Calculated properties

[r2SCAN+rVV10] TiPtSeSTe2 [P1]: average distance d_avg from S to the 3 nearest atoms = 2.418 Å